Within MN12-L, TaPt2Pd (Pmmn) is found to have an average DOS within approximately ±0.2 eV of the Fermi level of 0.404 states/eV per atom.
Within r2SCAN+SOC, Y3CuAl3Si2(10-10) surface (P-62m, #189) (17.8-Å-thick slab) is found to have an average DOS within approximately ±0.2 eV of the Fermi level of 0.401 states/eV per atom.
NbTaSi2C4 (P3m1, #156) was studied in DFT (r2SCAN), where its average DOS within approximately ±0.2 eV of the Fermi level equals 0.348 states/eV per atom.
Within DFT (r2SCAN), SbTeSe3 (P21/m, #11) (under 4.5 GPa pressure) is found to have an average DOS within approximately ±0.2 eV of the Fermi level of 0.148 states/eV per atom.
Within r2SCAN+D3(BJ), TaW2S4 (C2/m) is found to have an average DOS within approximately ±0.2 eV of the Fermi level of 0.348 states/eV per atom.
Within hybrid DFT (HSE06), Ti5MoCu4 (P4/mmm, #123) is found to have an average DOS within approximately ±0.2 eV of the Fermi level of 0.553 states/eV per atom, a spin polarisation in the vicinity of the Fermi level of -4.19 % and a largest local magnetic moment (spin contribution) of 1.032 Bohr magnetons.
TiPd2 (I4/mmm, #139) was studied in SCAN, where its average DOS within approximately ±0.2 eV of the Fermi level equals 0.653 states/eV per atom and its mean magnitude of the group velocity on the Fermi surface equals 3.348 10⁵ m/s.
SrScFe4Ge4 (C2/m) was studied in SCAN, where its average DOS within approximately ±0.2 eV of the Fermi level equals 0.486 states/eV per atom, its spin polarisation in the vicinity of the Fermi level equals 31.32 % and its largest local magnetic moment (spin contribution) equals 2.411 Bohr magnetons.
Within DFT-PBEsol, SmCo3B2 (P6/mmm, #191) ([0001] axis strained uniaxially by -2.4%) is found to have an average DOS within approximately ±0.2 eV of the Fermi level of 1.908 states/eV per atom, a spin polarisation in the vicinity of the Fermi level of 71.30 %, a largest local magnetic moment (spin contribution) of 5.301 Bohr magnetons, an energy relative to the unstrained structure of 1.892 meV per atom and a stress along the uniaxial loading direction (positive for tension) of -2.141 GPa.
Hf3MoCo2Ge3 (Amm2, #38) was studied in HSE12s+SOC, where its average DOS within approximately ±0.2 eV of the Fermi level equals 0.278 states/eV per atom.
Ag2Cu7 (Immm) was studied in DFT (LDA), where its average DOS within approximately ±0.2 eV of the Fermi level equals 0.275 states/eV per atom.
Within rVV10, an atomically thin sheet of CoSeS (P3m1, #156) (layer number N = 1) is found to have an average DOS within approximately ±0.2 eV of the Fermi level of 0.649 states/eV per atom.
Cu2FeGaSe4 (I-42m, #121) was studied in DFT (r2SCAN), where its average DOS within approximately ±0.2 eV of the Fermi level equals 0.362 states/eV per atom, its spin polarisation in the vicinity of the Fermi level equals -7.24 % and its largest local magnetic moment (spin contribution) equals 3.394 Bohr magnetons.
Ag5Al2(10-11) surface (R-3m, #166) (5.0-Å-thick slab) was studied in vdW-DF-C09 (remark: doubtful: the cells may differ in a second way, such as a distortion that only some of them made, so their differences needn't come from the stated change), where its average DOS within approximately ±0.2 eV of the Fermi level equals 0.326 states/eV per atom.
Within DFT (r2SCAN), Ti3Sn (Pm-3m) (on the lattice of Sc3Sn) is found to have an average DOS within approximately ±0.2 eV of the Fermi level of 0.868 states/eV per atom, a mean magnitude of the group velocity on the Fermi surface of 2.858 10⁵ m/s, a spin polarisation in the vicinity of the Fermi level of -6.61 %, a G_VRH of 34.22 GPa, a VRH-averaged elastic modulus E of 72.49 GPa and a single-crystal elastic constant C11 of 59.76 GPa.
Within hybrid DFT (HSE06), Pt8Sn (I4/mmm, #139) is found to have an average DOS within approximately ±0.2 eV of the Fermi level of 0.760 states/eV per atom.